Calculated properties

r2SCAN+D3(BJ) predicts that CSc2 (#186) has an average volume per atom of 17.5 Å³ per atom.
PBEsol predicts that MoNbTa4 (#38) has an average volume per atom of 17.2 Å³ per atom.
r2SCAN predicts that AlMnSi (#139) has an average volume per atom of 13.4 Å³ per atom.
r2SCAN predicts that Ag2Si2Y5 (#64) has an average volume per atom of 24.5 Å³ per atom.
HSE06 predicts that FeNb2 (#164) (at 2.5 GPa) has an average volume per atom of 15.0 Å³ per atom.
rVV10 predicts that CdGe2I6 (#12) has an average volume per atom of 36.7 Å³ per atom.
PBEsol gives ordered Ga0.75Al0.25P0.25As0.75 (#25) an average volume per atom of 22.1 Å³ per atom.
r2SCAN predicts that AlFe6Sb3 (#176) has an average volume per atom of 17.1 Å³ per atom.